DFT results

Task: estimate the DFT (PBEsol) result for Ca1 La1 O1 P1 (R-3m, rhombohedral).
Answer: unit cell volume (hexagonal axes, Z = 6) 531.0 Å³

Q: What does MS0 give for B6 Mo2 Nb3 W1 (C2, monoclinic)?
A: The cell volume (Z = 2) is 257.8 Å³.